crystal & space group & theory & formation energy [eV per atom] \\
\hline
CsRbNiO2 & Cmcm & r2SCAN meta-GGA & -1.30 \\
orthorhombic Pd2S3 & Pmmn, No. 59 & r2SCAN+rVV10 & -0.31 \\